{"compound": "PdGe", "space_group": "P63/mmc", "method": "PET-MAD-S 1.6 (machine-learned potential)", "unit cell volume (4 atoms) [Å³]": 67.87}
{"compound": "HfNi6Si6 (hafnium nickel silicide)", "space_group": "P6/mmm", "method": "r²SCAN", "unit cell volume (13 atoms) [Å³]": 156.2}
{"compound": "K3Mo6O16 (potassium molybdenum oxide)", "space_group": "Pmma", "method": "r²SCAN", "unit cell volume [Å³]": 597.0, "number of atoms in the cell": 50, "volume per atom [Å³]": 11.94}
{"compound": "RhGaSb (rhodium gallium antimonide)", "space_group": "F-43m", "method": "PBEsol", "unit cell volume (Z = 4) [Å³]": 227.7, "volume per atom [Å³]": 18.97}
{"compound": "CsNaCdS2 (cesium sodium cadmium sulfide)", "space_group": "I-4m2", "method": "r²SCAN", "unit cell volume (Z = 2) [Å³]": 281.4}
{"compound": "L10 FePt", "space_group": "P4/mmm", "method": "revPBE", "unit cell volume (Z = 1) [Å³]": 28.56}
{"compound": "La-Ti-Pd compound LaTi2Pd2", "space_group": "C2/m", "method": "r²SCAN", "unit cell volume [Å³]": 209.7, "number of atoms in the cell": 10, "volume per atom [Å³]": 20.97}
{"compound": "bcc W", "method": "PBE", "unit cell volume [Å³]": 32.34, "number of atoms in the cell": 2, "volume per atom [Å³]": 16.17}
{"compound": "τ-Al3B6Co20", "method": "r²SCAN", "unit cell volume (116 atoms) [Å³]": 1124, "volume per atom [Å³]": 9.690}
{"compound": "Na2O", "space_group": "Pn-3m", "method": "PET-OMAD-S+D3(BJ) (machine-learned potential)", "unit cell volume [Å³]": 120.5, "number of formula units Z": 2}
{"compound": "KLaF4 (potassium lanthanum fluoride)", "space_group": "P4/mmm", "method": "r²SCAN", "unit cell volume [Å³]": 102.3, "number of atoms in the cell": 6}
{"compound": "Cd3HgSSeTe2", "space_group": "Cm", "method": "Stillinger-Weber (force field)", "unit cell volume [Å³]": 478.9, "number of formula units Z": 2, "volume per atom [Å³]": 29.93}
{"compound": "AlAsB5P5", "space_group": "Pm", "method": "r²SCAN", "unit cell volume [Å³]": 160.4, "number of atoms in the cell": 12, "volume per atom [Å³]": 13.36}
{"compound": "AsGaIn2Sb2", "space_group": "I-4m2", "method": "r²SCAN-L", "unit cell volume [Å³]": 372.3, "number of atoms in the cell": 12}
{"compound": "Ba-Ca compound Ba6Ca", "space_group": "R-3m", "method": "r²SCAN", "unit cell volume (hexagonal axes) [Å³]": 1302, "number of formula units Z": 3}
{"compound": "Cr-Ir compound CrIr", "space_group": "Pmma", "method": "SevenNet-l3i5 (machine-learned potential)", "unit cell volume (4 atoms) [Å³]": 52.47}
{"compound": "IrPS", "space_group": "P2_13", "method": "HSE03", "unit cell volume [Å³]": 179.6, "number of atoms in the cell": 12}
{"compound": "Ag12Mo4O17 (silver molybdenum oxide)", "space_group": "P2/m", "method": "r²SCAN+U", "unit cell volume (33 atoms) [Å³]": 492.7}
{"compound": "ZnHg3Se4 (zinc mercury selenide)", "space_group": "Amm2", "method": "r²SCAN", "unit cell volume [Å³]": 466.8, "number of formula units Z": 2, "volume per atom [Å³]": 29.18}
{"compound": "Cu5InF8 (copper indium fluoride)", "space_group": "I-4", "method": "vdW-DF2", "remark": "doubtful: it relaxed to a cell whose proportions differ from the given one's by over 8%", "unit cell volume (Z = 2) [Å³]": 377.8, "volume per atom [Å³]": 13.49}
{"compound": "MgCdHgTe3 (magnesium cadmium mercury telluride)", "space_group": "P3m1", "method": "PET-MAD-S 1.6 (machine-learned potential)", "unit cell volume (6 atoms) [Å³]": 208.9}
{"compound": "BaLaPd2P2 (barium lanthanum palladium phosphide)", "space_group": "P-3m1", "method": "optB86b-vdW", "unit cell volume (Z = 1) [Å³]": 134.5}
{"compound": "K3CrSe4 (potassium chromium selenide)", "space_group": "Fmm2", "method": "r²SCAN", "unit cell volume [Å³]": 993.0, "number of formula units Z": 4, "volume per atom [Å³]": 31.03}
{"compound": "As3Cl2KO4", "space_group": "P1", "method": "r²SCANh", "unit cell volume [Å³]": 237.6, "number of atoms in the cell": 10}